r²SCAN run on FeIr3Ga2 (P4/mmm, no. 123) finished: nearest-neighbour Ir–Ga distance = 2.59 Å, nearest-neighbour Fe–Ir distance = 2.62 Å
r²SCAN run on Y2ZnAl3 (Fmmm) finished: yttrium 4d density of states at the Fermi energy per eV per yttrium atom = 0.81, zinc 3d density of states at the Fermi energy per eV per zinc atom = 0.015, aluminum 3p density of states at the Fermi energy per eV per aluminum atom = 0.24
r²SCAN run on crystalline HfN on amorphous HfO2 with 7 O/nm² between them (remark: a learned potential made the glass) finished: vacuum work function of the separated metal slab = 5.377 eV
r²SCAN run on BaSrGe2 (Pmc21, no. 26) finished: nearest-neighbour spacing d(Ge–Ge) = 2.63 Å, nearest-neighbour Sr–Ge distance = 3.35 Å, nearest-neighbour Ba–Ge distance = 3.37 Å